Dy$_{2}$Al$_{2}$TeSe$_{5}$ (space group Amm2, orthorhombic)
functional: r2SCAN+D4
wavenumber of the softest optical phonon: 60 cm^-1
highest optical phonon frequency for q → 0 including the nonanalytic term: 381 cm^-1
total width Δω of the hyperbolic spectral ranges: 205 cm^-1
lowest polar transverse optical phonon frequency ω$_{TO}$: 60 cm^-1